r²SCAN+rVV10 with HSE06 band edges predicts that the Te vacancy in MgCd7Te8 (#216) (Wyckoff position 16e at (0.62, 0.62, 0.62)) (remark: further charges may be stable) has a no-phonon line energy for hole trapping by the defect in charge state +1 of 1.31 eV, a d_FC (hole capture, initial charge state +1) of 1.06 eV, a ⟨ħω⟩ (h⁺ capture, initial q = +1) of 8 meV, a lower-bound Huang-Rhys factor for capture of a hole by the defect with charge +1 of 141.2 and a classical activation barrier to radiationless hole capture at a centre of charge +1 of 0.01 eV. r²SCAN with HSE06 band edges gives an Al dopant on a Sn site in Mg2SnGeN4 (#31) (remark: further charges may be stable) a zero-phonon energy for electron capture at a centre of charge 0 of 1.76 eV, a lattice relaxation energy for electron capture by the 0 charge state of 0.55 eV, an avg. phonon energy (e⁻ capture at q = 0) of 62 meV, a lower bound on the Huang–Rhys factor S for electron capture in charge state 0 of 8.9, a configuration-coordinate crossing-point barrier for electron capture by the 0 charge state of 0.66 eV and a PL band maximum ħω_max for radiative capture of a CBM electron in charge state 0 of 1.21 eV. r²SCAN with HSE06 band edges predicts that interstitial F in CaIn2F8 (#12) has a zero-phonon energy for electron capture at a centre of charge 0 of 4.13 eV, a lattice relaxation energy for electron capture by the 0 charge state of 2.56 eV, a PL band maximum ħω_max for radiative capture of a CBM electron in charge state 0 of 1.56 eV and a photoluminescence linewidth at 300 K for recombination of a conduction-band electron with the defect in charge state 0 of 0.95 eV. r²SCAN+rVV10 with HSE06 band edges predicts that the H vacancy in C17H15CdNO6 (#15) (8f site at (0.14, 0.41, 0.91)) has a zero-phonon energy for electron capture at a centre of charge +1 of 2.67 eV. r²SCAN with HSE06 band edges predicts that a S dopant on a Se site in FeSe2 (#205) has a no-phonon line energy for hole trapping by the defect in charge state 0 of 1.21 eV, a d_FC (hole capture, initial charge state 0) of 0.10 eV, a ⟨ħω⟩ (h⁺ capture, initial q = 0) of 26 meV, a lower-bound Huang-Rhys factor for capture of a hole by the defect with charge 0 of 3.9, a classical activation barrier to radiationless hole capture at a centre of charge 0 of 3.01 eV and a vertical emission energy for radiative hole capture by the 0 state of 1.11 eV. r²SCAN with HSE06 band edges gives a Ge dopant on a Zr site in HfZrO4 (#65) a no-phonon line energy for hole trapping by the defect in charge state -2 of 3.48 eV, a d_FC (hole capture, initial charge state -2) of 1.22 eV, a ⟨ħω⟩ (h⁺ capture, initial q = -2) of 60 meV, a lower-bound Huang-Rhys factor for capture of a hole by the defect with charge -2 of 20.4, a classical activation barrier to radiationless hole capture at a centre of charge -2 of 1.04 eV and a vertical emission energy for radiative hole capture by the -2 state of 2.25 eV. r²SCAN with HSE06 band edges predicts that the Hf vacancy in CeHf3O8 (#1) (on the 1a site, fractional coordinates 0.48, 0.51, 0.95) has a zero-phonon energy for electron capture at a centre of charge -2 of 1.91 eV. r²SCAN+rVV10 with HSE06 band edges predicts that the K vacancy in KF·2H2O (#26) (remark: further charges may be stable) has a zero-phonon energy for electron capture at a centre of charge 0 of 4.39 eV, a lattice relaxation energy for electron capture by the 0 charge state of 1.89 eV, an avg. phonon energy (e⁻ capture at q = 0) of 201 meV, a configuration-coordinate crossing-point barrier for electron capture by the 0 charge state of 0.82 eV, a PL band maximum ħω_max for radiative capture of a CBM electron in charge state 0 of 2.50 eV and a photoluminescence linewidth at 300 K for recombination of a conduction-band electron with the defect in charge state 0 of 1.45 eV. r²SCAN with HSE06 band edges predicts that a N dopant on an O site in KNa2O(OH) (#107) (on the 2a site, fractional coordinates 0, 0, 0.36) has a zero-phonon energy for electron capture at a centre of charge 0 of 2.05 eV, a lattice relaxation energy for electron capture by the 0 charge state of 1.18 eV, an avg. phonon energy (e⁻ capture at q = 0) of 76 meV, a lower bound on the Huang–Rhys factor S for electron capture in charge state 0 of 15.7, a configuration-coordinate crossing-point barrier for electron capture by the 0 charge state of 0.16 eV and a PL band maximum ħω_max for radiative capture of a CBM electron in charge state 0 of 0.86 eV. r²SCAN with HSE06 band edges gives Se on Cd's site in CdZn4Se5 (R3m) a no-phonon line energy for hole trapping by the defect in charge state -2 of 1.42 eV, a d_FC (hole capture, initial charge state -2) of 0.40 eV, a ⟨ħω⟩ (h⁺ capture, initial q = -2) of 16 meV, a lower-bound Huang-Rhys factor for capture of a hole by the defect with charge -2 of 25.9, a classical activation barrier to radiationless hole capture at a centre of charge -2 of 0.64 eV and a vertical emission energy for radiative hole capture by the -2 state of 1.02 eV. r²SCAN with HSE06 band edges predicts that the Si vacancy in orthorhombic ZnSiN2 (#33) (remark: further charges may be stable) has a zero-phonon energy for electron capture at a centre of charge +1 of 2.87 eV, a lattice relaxation energy for electron capture by the +1 charge state of 1.14 eV, a PL band maximum ħω_max for radiative capture of a CBM electron in charge state +1 of 1.73 eV and a photoluminescence linewidth at 300 K for recombination of a conduction-band electron with the defect in charge state +1 of 0.69 eV. r²SCAN with HSE06 band edges gives Mg on Sc's site in Sc2TeO6 (P42/mnm) (remark: further charges may be stable) a zero-phonon energy for electron capture at a centre of charge 0 of 3.54 eV, a lattice relaxation energy for electron capture by the 0 charge state of 1.23 eV, an avg. phonon energy (e⁻ capture at q = 0) of 57 meV, a lower bound on the Huang–Rhys factor S for electron capture in charge state 0 of 21.4, a configuration-coordinate crossing-point barrier for electron capture by the 0 charge state of 1.09 eV and a PL band maximum ħω_max for radiative capture of a CBM electron in charge state 0 of 2.31 eV. r²SCAN with HSE06 band edges gives a Sb dopant on a Sn site in chalcopyrite ZnSnP2 (#122) a no-phonon line energy for hole trapping by the defect in charge state 0 of 1.18 eV, a d_FC (hole capture, initial charge state 0) of 0.18 eV, a ⟨ħω⟩ (h⁺ capture, initial q = 0) of 33 meV, a lower-bound Huang-Rhys factor for capture of a hole by the defect with charge 0 of 5.3, a classical activation barrier to radiationless hole capture at a centre of charge 0 of 1.43 eV and a vertical emission energy for radiative hole capture by the 0 state of 1.01 eV. r²SCAN with HSE06 band edges predicts that the O vacancy in Na5Nd4Si4O16F (#82) (8g (0.05, 0.18, 0.22)) (remark: further charges may be stable) has a no-phonon line energy for hole trapping by the defect in charge state 0 of 3.18 eV, a d_FC (hole capture, initial charge state 0) of 1.37 eV, a ⟨ħω⟩ (h⁺ capture, initial q = 0) of 65 meV, a lower-bound Huang-Rhys factor for capture of a hole by the defect with charge 0 of 21.1, a classical activation barrier to radiationless hole capture at a centre of charge 0 of 0.59 eV and a vertical emission energy for radiative hole capture by the 0 state of 1.80 eV. HSE06 hybrid DFT predicts that a S dopant on an O site in cubic La2O3 (remark: further charges may be stable) has a no-phonon line energy for hole trapping by the defect in charge state -1 of 4.56 eV, a d_FC (hole capture, initial charge state -1) of 0.86 eV, a ⟨ħω⟩ (h⁺ capture, initial q = -1) of 46 meV, a lower-bound Huang-Rhys factor for capture of a hole by the defect with charge -1 of 18.7, a classical activation barrier to radiationless hole capture at a centre of charge -1 of 3.96 eV and a vertical emission energy for radiative hole capture by the -1 state of 3.69 eV. r²SCAN with HSE06 band edges gives interstitial Be in BeCN2 (#122) a no-phonon line energy for hole trapping by the defect in charge state +1 of 3.27 eV, a d_FC (hole capture, initial charge state +1) of 2.09 eV, a ⟨ħω⟩ (h⁺ capture, initial q = +1) of 104 meV, a lower-bound Huang-Rhys factor for capture of a hole by the defect with charge +1 of 20.1, a classical activation barrier to radiationless hole capture at a centre of charge +1 of 0.17 eV and a vertical emission energy for radiative hole capture by the +1 state of 1.18 eV. r²SCAN with HSE06 band edges gives interstitial O in corundum-type Mg4Nb2O9 a zero-phonon energy for electron capture at a centre of charge -1 of 2.67 eV, a lattice relaxation energy for electron capture by the -1 charge state of 1.22 eV, an avg. phonon energy (e⁻ capture at q = -1) of 67 meV, a lower bound on the Huang–Rhys factor S for electron capture in charge state -1 of 18.3, a configuration-coordinate crossing-point barrier for electron capture by the -1 charge state of 0.43 eV and a PL band maximum ħω_max for radiative capture of a CBM electron in charge state -1 of 1.45 eV. DD-RSH-CAM gives Li on Sr's site in SrSnO3 (Imma) (remark: The perfect crystal gains by a distortion that a defect or a carrier set off in another calculation, so it is probably unstable at 0 K, and these numbers are for the undistorted form) a zero-phonon energy for electron capture at a centre of charge 0 of 2.91 eV, a lattice relaxation energy for electron capture by the 0 charge state of 1.34 eV, an avg. phonon energy (e⁻ capture at q = 0) of 49 meV, a lower bound on the Huang–Rhys factor S for electron capture in charge state 0 of 27.1, a configuration-coordinate crossing-point barrier for electron capture by the 0 charge state of 0.46 eV and a PL band maximum ħω_max for radiative capture of a CBM electron in charge state 0 of 1.57 eV. r²SCAN+rVV10 with HSE06 band edges predicts that the H vacancy in haidingerite (CaHAsO4·H2O) (8d: 0.19, 0.24, 0.31) has a zero-phonon energy for electron capture at a centre of charge 0 of 4.21 eV, a lattice relaxation energy for electron capture by the 0 charge state of 1.62 eV, an avg. phonon energy (e⁻ capture at q = 0) of 96 meV, a configuration-coordinate crossing-point barrier for electron capture by the 0 charge state of 1.04 eV, a PL band maximum ħω_max for radiative capture of a CBM electron in charge state 0 of 2.59 eV and a photoluminescence linewidth at 300 K for recombination of a conduction-band electron with the defect in charge state 0 of 0.95 eV. r²SCAN with HSE06 band edges predicts that a vanadium antisite on the Zn site in Zn4V2O9 (#4) (on the 2a site, fractional coordinates 0.28, 0.7, 0.39) has a zero-phonon energy for electron capture at a centre of charge +3 of 2.10 eV, a lattice relaxation energy for electron capture by the +3 charge state of 0.73 eV, an avg. phonon energy (e⁻ capture at q = +3) of 65 meV, a lower bound on the Huang–Rhys factor S for electron capture in charge state +3 of 11.2, a configuration-coordinate crossing-point barrier for electron capture by the +3 charge state of 0.64 eV and a PL band maximum ħω_max for radiative capture of a CBM electron in charge state +3 of 1.37 eV. HSE06 hybrid DFT predicts that a Cd dopant on a Si site in quartz (SiO2) (#154) has a zero-phonon energy for electron capture at a centre of charge -1 of 4.54 eV, a lattice relaxation energy for electron capture by the -1 charge state of 0.88 eV, an avg. phonon energy (e⁻ capture at q = -1) of 100 meV, a configuration-coordinate crossing-point barrier for electron capture by the -1 charge state of 3.80 eV, a PL band maximum ħω_max for radiative capture of a CBM electron in charge state -1 of 3.66 eV and a photoluminescence linewidth at 300 K for recombination of a conduction-band electron with the defect in charge state -1 of 0.71 eV. r²SCAN+rVV10 with HSE06 band edges predicts that a F dopant on a Se site in Ag2Al2TeSe3 (#5) (4c site (0.25, 0.27, 0.71)) has a zero-phonon energy for electron capture at a centre of charge 0 of 1.22 eV, a lattice relaxation energy for electron capture by the 0 charge state of 0.88 eV, an avg. phonon energy (e⁻ capture at q = 0) of 21 meV and a configuration-coordinate crossing-point barrier for electron capture by the 0 charge state of 0.03 eV. r²SCAN with HSE06 band edges predicts that the Te vacancy in Ag6W3O8(TeO3)4 (#15) (8f site at (0.23, 0.37, 0.65)) has a zero-phonon energy for electron capture at a centre of charge -3 of 2.47 eV, a lattice relaxation energy for electron capture by the -3 charge state of 0.97 eV, an avg. phonon energy (e⁻ capture at q = -3) of 47 meV, a configuration-coordinate crossing-point barrier for electron capture by the -3 charge state of 0.59 eV, a PL band maximum ħω_max for radiative capture of a CBM electron in charge state -3 of 1.51 eV and a photoluminescence linewidth at 300 K for recombination of a conduction-band electron with the defect in charge state -3 of 0.59 eV. r²SCAN+rVV10 with HSE06 band edges gives the P vacancy in BaCaMgSbP (#36) a no-phonon line energy for hole trapping by the defect in charge state 0 of 1.06 eV, a d_FC (hole capture, initial charge state 0) of 0.22 eV, a ⟨ħω⟩ (h⁺ capture, initial q = 0) of 25 meV, a lower-bound Huang-Rhys factor for capture of a hole by the defect with charge 0 of 8.6, a classical activation barrier to radiationless hole capture at a centre of charge 0 of 0.83 eV and a vertical emission energy for radiative hole capture by the 0 state of 0.85 eV. r²SCAN+rVV10 with HSE06 band edges gives Te vacancy in AgZn2InTe4 (I-42m) a zero-phonon energy for electron capture at a centre of charge +2 of 1.13 eV, a lattice relaxation energy for electron capture by the +2 charge state of 1.10 eV, an avg. phonon energy (e⁻ capture at q = +2) of 7 meV, a lower bound on the Huang–Rhys factor S for electron capture in charge state +2 of 151.3 and a configuration-coordinate crossing-point barrier for electron capture by the +2 charge state of 0.00 eV. r²SCAN with HSE06 band edges predicts that an Al antisite on the Si site in orthorhombic carnegieite NaAlSiO4 (on the 4a site, fractional coordinates 0.22, 0.05, 0.37) has a zero-phonon energy for electron capture at a centre of charge 0 of 4.74 eV. r²SCAN with HSE06 band edges predicts that a Cl dopant on an O site in CaAu2O4 (#88) has a no-phonon line energy for hole trapping by the defect in charge state 0 of 2.50 eV, a ⟨ħω⟩ (h⁺ capture, initial q = 0) of 50 meV and a vertical emission energy for radiative hole capture by the 0 state of 1.84 eV. r²SCAN with HSE06 band edges predicts that Se vacancy in Ag2Ga2SeS3 (C2) has a no-phonon line energy for hole trapping by the defect in charge state -1 of 1.46 eV, a d_FC (hole capture, initial charge state -1) of 0.24 eV, a ⟨ħω⟩ (h⁺ capture, initial q = -1) of 27 meV, a lower-bound Huang-Rhys factor for capture of a hole by the defect with charge -1 of 9.1, a classical activation barrier to radiationless hole capture at a centre of charge -1 of 1.55 eV and a vertical emission energy for radiative hole capture by the -1 state of 1.22 eV. r²SCAN with HSE06 band edges gives the B vacancy in cristobalite-type BAsO4 (#82) (remark: further charges may be stable) a zero-phonon energy for electron capture at a centre of charge 0 of 3.67 eV, a lattice relaxation energy for electron capture by the 0 charge state of 1.65 eV, an avg. phonon energy (e⁻ capture at q = 0) of 77 meV, a configuration-coordinate crossing-point barrier for electron capture by the 0 charge state of 0.63 eV, a PL band maximum ħω_max for radiative capture of a CBM electron in charge state 0 of 2.03 eV and a photoluminescence linewidth at 300 K for recombination of a conduction-band electron with the defect in charge state 0 of 0.88 eV. r²SCAN with HSE06 band edges gives interstitial O in xenotime YPO4 (I41/amd) a zero-phonon energy for electron capture at a centre of charge 0 of 4.08 eV and a lattice relaxation energy for electron capture by the 0 charge state of 3.68 eV. r²SCAN with HSE06 band edges predicts that a Li dopant on a Be site in BeGeN2 (#33) (remark: further charges may be stable) has a zero-phonon energy for electron capture at a centre of charge 0 of 4.29 eV, a lattice relaxation energy for electron capture by the 0 charge state of 0.66 eV, an avg. phonon energy (e⁻ capture at q = 0) of 78 meV, a lower bound on the Huang–Rhys factor S for electron capture in charge state 0 of 8.5, a configuration-coordinate crossing-point barrier for electron capture by the 0 charge state of 4.98 eV and a PL band maximum ħω_max for radiative capture of a CBM electron in charge state 0 of 3.63 eV. r²SCAN with HSE06 band edges predicts that Mn on Zr's site in Ba2Zr7O16 (R-3) (site 3a at 0 0 0) has a no-phonon line energy for hole trapping by the defect in charge state -1 of 2.94 eV, a d_FC (hole capture, initial charge state -1) of 1.22 eV, a ⟨ħω⟩ (h⁺ capture, initial q = -1) of 62 meV, a lower-bound Huang-Rhys factor for capture of a hole by the defect with charge -1 of 19.8, a classical activation barrier to radiationless hole capture at a centre of charge -1 of 0.61 eV and a vertical emission energy for radiative hole capture by the -1 state of 1.72 eV.